crystal, space group, case, functional, lowest optical phonon frequency at Γ (imaginary shown as negative) [cm^-1]
TaPd, P4/nmm, "+3% biaxial strain in the (001) plane, other dimensions held", hybrid DFT (HSE06), 124.3